First-principles data

r2SCAN+rVV10 predicts that GeSbSe in Pnna (T/K = 300) has a cubic force at classical thermal amplitudes (% of harmonic) of 17, a percent 4-phonon contribution to τ⁻¹ of heat-carrying phonons of 13 and a Wigner coherence term as a percentage of total κL of 5. r²SCAN predicts that Zn2TeO5 in Cmcm has a modulus of rigidity of 53 GPa and a modulus of elasticity in tension of 141 GPa. r2SCAN shifted to the HSE06 gap predicts that RaPdO2 in Cmcm has a computed absorption onset relative to the band gap of 0.35 eV, an E_onset (direct absorption, α = 10/μm) of 3.88 eV, an α_direct at λ = 589 nm of 0.00 per μm and an ideal solar cell efficiency for a 0.5 μm thick absorber with direct absorption only of 8.9 %. r2SCAN+U gives Rb2CeCoO4 in I-4 a maximum spin moment within an atomic sphere of 2.48 Bohr magnetons. r2SCAN+rVV10 shifted to the HSE06 gap predicts that BiAuO3 in Pnma has a RI (long-wavelength limit) of 2.57, an electronic contribution to the dielectric constant of 6.59, a n(589 nm) of 2.83, a long-wavelength birefringence of 0.353, a Δn at 589 nm of 0.528 and an E_onset (direct absorption, α = 1/μm) of 2.16 eV. HSE predicts that Zn2AlO2N in Cmc21 has a largest principal value of the lattice thermal conductivity tensor at 300 K (HSE06, phonon BTE) of 26.83 W m⁻¹ K⁻¹. r²SCAN gives Ca3CrN4 in Pbca a ⟨V_Bader⟩(Ca) of 12.8 Å³, a ⟨V_Bader⟩(Cr) of 7.6 Å³ and a ⟨V_Bader⟩(N) of 17.8 Å³. r²SCAN predicts that Ti6ON2 in P-31m has a phonon energy at which the cumulative resistivity at 77 K reaches 50% of its total of 26 meV. r²SCAN gives CsTl2F7 in Cmmm an E above hull of 0.0 meV atom⁻¹, a cohesion energy of 3.36 eV/atom, a density of 6.44 g/cm^3 and a formation energy per atom including spin-orbit coupling of -2.237 eV/atom. HSE predicts that MnSO3·3H2O in P21/c has a max. abs. magnetic moment per Mn atom (within atomic spheres) of 4.27 Bohr magnetons. HSE06+SOC gives ScNbCo2Bi2 in Pmn21 an intrinsic conductivity per unit relaxation time (σ/τ) at T = 600 K of 0.00044 ×10¹⁸ per Ω m s and an intrinsic conductivity per unit relaxation time (σ/τ) at T = 900 K of 0.021 ×10¹⁸ per Ω m s. GGA-PBEsol predicts that La2Ru3Pt in R-3m has a density of states within about 0.2 eV of the Fermi energy of 0.726 states/eV per atom. r²SCAN gives hexagonal-diamond Ge (T/K = 600) a lattice contribution to the thermal conductivity of 23 W m⁻¹ K⁻¹, an isotopically pure lattice thermal conductivity of 25 W m⁻¹ K⁻¹, a lattice thermal conductivity at a grain size of 100 nm of 11 W m⁻¹ K⁻¹, a lattice thermal diffusivity αL of 13 mm²/s, a heat capacity at constant volume (Cv) of 1.78 MJ/(m³ K) and a heat-capacity-weighted anharmonic linewidth-to-frequency ratio in percent of 1.0. HSE06+BSE gives C8H10 in P21/c a binding energy of the lowest zero-momentum exciton of 2.060 eV, an optical gap (lowest bright exciton) of 4.588 eV and a BSE refractive index at 589 nm of 1.778. r2SCAN+rVV10 gives Sr2CaAl2As4 in C2/m a second-order elastic constant C44 of 21.3 GPa, a second-order elastic constant C55 of 21.6 GPa, a second-order elastic constant C66 of 31.8 GPa, a second-order elastic constant C15 of 1.7 GPa, a second-order elastic constant C25 of -3.1 GPa and a second-order elastic constant C35 of 5.0 GPa. GGA-PBEsol gives Mg2Hf2Pt4SbAs3 in C2 (-2.4% biaxial strain in the (001) plane) an E_strained − E_unstrained of 14.51 meV atom⁻¹ and a mean in-plane normal stress in the tension-positive convention of -5.191 GPa.